Computed values

r²SCAN+D3(BJ) predicts that HfMoS₃Te (P3m1, No. 156) (at 3 GPa) has a V/N of 20 A^3/atom.
r²SCAN predicts that MgCu₂Ga₃ (Immm, No. 71) has a V/N of 16 A^3/atom.
HSE06 gives the F_O–Fᵢ complex in alpha-quartz silica a metastable (1-/2-) charge transition level above the VBM of 5.96 eV and a metastable (1-/2-) charge transition level below the CBM of 1.83 eV.
HSE06 gives CuPdSe₄ (P2/c, No. 13) a theoretical energy band gap of 0.0 eV.
r²SCAN gives MgPd5P (P4/mmm) a mean on-site interatomic force constant (IFC) for Mg of 81 N/m, a mean on-site interatomic force constant (IFC) for Pd of 142 N/m and a mean on-site interatomic force constant (IFC) for P of 152 N/m.
r²SCAN predicts that Ni_Pd in Sc₂RhPd (P4/mmm, No. 123) (1 in 8) has a unit-cell parameter a of 3.218 Å, a cell length c of 6.593 Å, an average bond length at the dopant site (14 nearest neighbors) of 2.986 Å and a relative change in volume per atom of -0.741 %.
r²SCAN+rVV10 gives ZrTiAs₂ (P6̄m2, No. 187) an electronic DOS in a window of about ±0.2 eV centered on the Fermi energy of 0.393 states/eV per atom.
r²SCAN predicts that Ti₈Si (I4/mmm, No. 139) has a resistivity × MFP, worst axis of 12.8 ×10⁻¹⁶ Ω m².
r²SCAN predicts that Sr₃DyRhO₆ (R3̄c, No. 167) has a single-crystal elastic constant C11 of 188 GPa, a single-crystal elastic constant C12 of 76.8 GPa, a single-crystal elastic constant C13 of 70.5 GPa, a single-crystal elastic constant C33 of 271 GPa, a single-crystal elastic constant C44 of 69.9 GPa and a single-crystal elastic constant C14 of 10.8 GPa.
r²SCAN+rVV10 predicts that Ba₂ZrO₄(001) on a cubic SrZrO₃(100) substrate has an interfacial work of separation of 2.66 J/m², a minimum distance across the interface d_min of 2.12 Å and an interfacial dipole of -1.12 eV.
r²SCAN predicts that Yb₈Cl₁₇ (C2/c, No. 15) has a theoretical energy band gap of 0.0 eV.
r²SCAN+rVV10 predicts that Cs₄CePm₃S₈ (R3̄m, No. 166) has a Ce local moment (Pm 4f moments not included) of 0.99 Bohr magnetons.